cubic ZrN was studied in RPBE, where its unit cell volume equals 98.60 Å³ and its number of formula units Z equals 4.

Within PET-OMat-S (machine-learned potential), K<sub>2</sub>MgCrF<sub>6</sub> [#139] is found to have a unit cell volume (20 atoms) of 288.2 Å³.

Within r2SCAN, Sc<sub>3</sub>Pd<sub>2</sub> [#123] is found to have a unit cell volume (Z = 2) of 193.7 Å³.

Ti<sub>4</sub>PdPt<sub>3</sub>Ge<sub>4</sub> [#215] was studied in PET-MAD-S 1.6 (machine-learned potential), where its unit cell volume (Z = 1) equals 209.7 Å³.

Within PET-OMat-S (machine-learned potential), Co<sub>5</sub>Ru<sub>3</sub>Si<sub>2</sub>Ge<sub>2</sub> [#25] is found to have a unit cell volume of 147.7 Å³ and a number of formula units Z of 1.

NbCo<sub>3</sub>NiAg [#160] was studied in PBEsol, where its cell volume (hexagonal axes) equals 219.1 Å³ and its number of formula units Z equals 3.

Within PET-OMAD-S+D3(BJ) (machine-learned potential), Ga<sub>4</sub>Te<sub>2</sub>SeS [#8] is found to have a unit-cell volume of 396.6 Å³ and a number of formula units Z of 2.

CoIr [#166] was studied in SevenNet-0 (machine-learned potential) (remark: not the ground state), where its unit-cell volume (hexagonal axes) equals 76.19 Å³ and its number of formula units Z equals 3.